Task: estimate the r2SCAN result for the Sc-Ru-Cu-Zn compound Sc4Ru2CuZn (space group R-3m, rhombohedral).
Answer: cell volume V (hexagonal axes, Z = 3) 404.6 Å³

Q: What does PBEsol give for RuWCN (space group P-6m2, hexagonal)?
A: The cell volume is 80.11 Å³, the number of formula units Z is 2 and the volume per atom is 10.01 Å³.

Q: What does r2SCAN+rVV10 give for HfTe4 (space group P4/mcc)?
A: The unit cell volume (Z = 2) is 312.7 Å³ and the volume per atom is 31.27 Å³.

Task: estimate the r2SCAN+rVV10 result for BaNiCu2 (space group R-3m).
Answer: cell volume V (hexagonal axes) 242.5 Å³, number of atoms in the cell 12 and volume per atom 20.21 Å³

Task: estimate the r2SCAN result for the potassium iron telluride K4FeTe3 (space group P2_1/m, monoclinic).
Answer: unit cell volume 655.0 Å³ and number of atoms in the cell 16

Task: estimate the BEEF-vdW result for Nb2Se (space group P4/nmm).
Answer: volume of the unit cell 118.6 Å³ and number of atoms in the cell 6

Q: What does SevenNet-0+D3(BJ) (machine-learned potential) give for the zinc tin oxide ZnSnO2 (space group P4mm, tetragonal) (remark: doubtful: it relaxed to a cell whose proportions differ from the given one's by over 8%)?
A: The unit cell volume (4 atoms) is 60.58 Å³.

Q: What does PBEsol give for BiSb3S6 (space group P2_1/m, monoclinic)?
A: The unit-cell volume is 485.6 Å³ and the number of formula units Z is 2.

Q: What does r2SCAN give for SbPO4 (space group C2/c, monoclinic)?
A: The unit cell volume is 289.0 Å³ and the number of atoms in the cell is 24.

Q: What does SevenNet-0 (machine-learned potential) give for the Nb-Co-Ni-Ta compound Nb2Co8NiTa (space group P3m1, trigonal)?
A: The unit cell volume is 147.6 Å³ and the number of formula units Z is 1.

Task: estimate the r2SCAN+U result for the lanthanum molybdenum oxide La12Mo11O36 (space group P-1, triclinic).
Answer: unit cell volume (59 atoms) 803.6 Å³

Q: What does r2SCAN give for Ag5Sn (space group R32)?
A: The cell volume (hexagonal axes, 18 atoms) is 328.2 Å³.

Q: What does GFN1-xTB (tight binding) give for M-carbon (C) (space group C2/m)?
A: The cell volume is 93.06 Å³, the number of atoms in the cell is 16 and the volume per atom is 5.816 Å³.

Task: estimate the PET-MAD-S 1.6 (machine-learned potential) result for the Hf-Nb-Al compound HfNbAl6 (space group C2/m, monoclinic).
Answer: cell volume (16 atoms) 262.0 Å³

Q: What does PBEsol give for PbSrBiSbO6 (space group F-43m, cubic)?
A: The volume of the conventional unit cell is 607.6 Å³ and the number of atoms in the cell is 40.

Q: What does PBEsol give for the bismuth lead tantalum oxide BiPb2TaO6 (space group Fm-3m, cubic)?
A: The unit cell volume (40 atoms) is 623.4 Å³.

Q: What does r2SCAN give for TbSiSe3 (space group R-3, rhombohedral)?
A: The unit cell volume (hexagonal axes, Z = 6) is 847.2 Å³.

Task: estimate the PBE+D3(BJ) result for γ-InSe (space group R3m).
Answer: unit cell volume (hexagonal axes, Z = 6) 351.5 Å³ and volume per atom 29.29 Å³

Q: What does r2SCAN+rVV10 give for the cobalt arsenide CoAs (space group Pnma, orthorhombic)?
A: The unit-cell volume (Z = 4) is 103.8 Å³.

Q: What does rVV10 give for HfPt4S4Se6 (space group Cm, monoclinic)?
A: The cell volume is 664.8 Å³ and the number of formula units Z is 2.

Task: estimate the r2SCAN result for the titanium oxide Ti6O (space group P-31c, trigonal).
Answer: unit-cell volume (14 atoms) 213.1 Å³

Q: What does PBE give for the Fe-Rh-Ni compound FeRh2Ni (space group P-6m2, hexagonal) (remark: doubtful)?
A: The unit cell volume (4 atoms) is 49.81 Å³.

Q: What does r2SCAN give for the lithium europium phosphide Li6Eu2P5 (space group I4/mmm, tetragonal)?
A: The volume of the conventional unit cell is 450.6 Å³, the number of formula units Z is 2 and the volume per atom is 17.33 Å³.

Q: What does LDA give for the silver lithium sulfide AgLiS (space group Cmcm, orthorhombic)?
A: The cell volume is 205.3 Å³ and the number of atoms in the cell is 12.